Simulation summary

1. C14H14O7Zn (space group P21): r2SCAN+rVV10 elastic constant C46 0.2 GPa
2. Re2Al (space group I4/mmm): r2SCAN meta-GGA elastic constant C11 464 GPa, elastic constant C12 175 GPa, elastic constant C13 216 GPa, elastic constant C33 348 GPa, elastic constant C44 193 GPa, elastic constant C66 213 GPa
3. Na2SnGe2O8H2 (space group P-1): r2SCAN meta-GGA elastic constant C24 -3.0 GPa, elastic constant C25 1.6 GPa, elastic constant C26 15.3 GPa, elastic constant C34 8.8 GPa, elastic constant C35 -2.1 GPa, elastic constant C36 -4.4 GPa
4. Co3OF5 (space group P-1): r2SCAN+U elastic constant C45 -2.6 GPa, elastic constant C46 -1.1 GPa, elastic constant C56 22.4 GPa
5. ScCuBaTe3 (space group P21/m): r2SCAN+rVV10 elastic constant C46 -1.0 GPa
6. MoCrO4 (space group Cmmm): r2SCAN+U elastic constant C11 541 GPa, elastic constant C12 33.2 GPa, elastic constant C13 151 GPa, elastic constant C22 446 GPa, elastic constant C23 176 GPa, elastic constant C33 476 GPa
7. SrPdZn2In (space group Imm2): r2SCAN meta-GGA elastic constant C44 29.1 GPa, elastic constant C55 24.8 GPa, elastic constant C66 15.8 GPa
8. Ca2Ir4Ge3As (space group P-4m2): r2SCAN meta-GGA elastic constant C11 194 GPa, elastic constant C12 127 GPa, elastic constant C13 123 GPa, elastic constant C33 206 GPa, elastic constant C44 44.3 GPa, elastic constant C66 51.2 GPa